First-principles data

At the DFT-r2SCAN level, Zn₂RuMg [P4/mmm] shows an E_above_hull of 82 meV per atom, a crystal binding energy relative to isolated atoms of 2.86 eV atom⁻¹, a density of states at the Fermi energy of 0.42 per eV per atom, a bare linear specific-heat coefficient γ_b of 4.00 mJ/(mol K²) and a density ρ of 7.42 g/cc.
At the DFT-r2SCAN level, Zn₂AuSc [Fm3̄m] shows an E_above_hull of 42 meV per atom, a crystal binding energy relative to isolated atoms of 3.08 eV atom⁻¹, a density of states at the Fermi energy of 0.27 per eV per atom, a bare linear specific-heat coefficient γ_b of 2.56 mJ/(mol K²), a density ρ of 9.64 g/cc and a ΔH_f (incl. SOC) of -0.502 eV atom⁻¹.
At the PBEsol+DMFT level, Al₂PtNi [P4/mmm] (-1.6% [001] uniaxial strain) shows a linear specific heat coefficient γ of 4.128 mJ/(mol K²).
According to DFT-r2SCAN, RhCr₃ [Pm3̄n] has a phonon contribution to the entropy (T = 50 K) of 6.4 J/(mol K), a phonon contribution to the entropy (T = 100 K) of 32.0 J/(mol K), a phonon contribution to the entropy (T = 200 K) of 82.4 J/(mol K), a phonon contribution to the entropy (T = 298 K) of 118.0 J/(mol K), a phonon contribution to the entropy (T = 600 K) of 185.2 J/(mol K) and a phonon contribution to the entropy (T = 1000 K) of 235.6 J/(mol K).
At the r²SCAN+rVV10 level, Bi₂Hg [I4/mmm] shows an E_above_hull of 135 meV per atom, a crystal binding energy relative to isolated atoms of 1.81 eV atom⁻¹, a density of states at the Fermi energy of 0.43 per eV per atom, a bare linear specific-heat coefficient γ_b of 3.03 mJ/(mol K²), a density ρ of 11.02 g/cc and a ΔH_f (incl. SOC) of 0.136 eV atom⁻¹.
According to PBEsol+DMFT, PdPtRu₆ [Fm3̄m] (in the Fe₆PtPd lattice) has a linear specific heat coefficient γ of 22.664 mJ/(mol K²).
According to DFT-r2SCAN, Sn₃Fe₂Mn [Cmmm] has a specific heat (300 K) of 0.284 J/g·K and an electronic specific heat C_el of 2.4 J/(mol K).
At the DFT-r2SCAN level, Rh₃ZrGe₂ [P6₃/mmc] shows an E_above_hull of 0.0 meV per atom, a crystal binding energy relative to isolated atoms of 5.77 eV atom⁻¹, a density of states at the Fermi energy of 0.29 per eV per atom, a bare linear specific-heat coefficient γ_b of 4.14 mJ/(mol K²) and a density ρ of 9.87 g/cc.
According to DFT-r2SCAN, C1b CoMnSb has an E_above_hull of 48 meV per atom, a crystal binding energy relative to isolated atoms of 3.64 eV atom⁻¹, a density of states at the Fermi energy of 0.68 per eV per atom, a bare linear specific-heat coefficient γ_b of 4.77 mJ/(mol K²), a density ρ of 7.84 g/cc and a ΔH_f (incl. SOC) of -0.140 eV atom⁻¹.
According to PBEsol+DMFT, ZnRh₃Ca₂ [R3̄m] has a linear specific heat coefficient γ of 9.378 mJ/(mol K²).
At the DFT-r2SCAN level, BiIn₂P [P4̄m2] shows a direction-averaged CLTE at 300 K of 5.688 10⁻⁶/K, a mean Gruneisen parameter ⟨γ⟩ (300 K) of 0.662, a constant-pressure heat capacity (Cp) at 300 K of 95.12 J/(mol K) and a S_298.15 of 164.92 J/(mol K).
According to r²SCAN+U+rVV10, FeRb₄TeCl₁₂ [P4/mmm] has an E_above_hull of 11 meV per atom, a density of states at the Fermi energy of 0.32 per eV per atom, a bare linear specific-heat coefficient γ_b of 13.5 mJ/(mol K²), a density ρ of 3.21 g/cc and a ΔH_f (incl. SOC) of -1.498 eV atom⁻¹.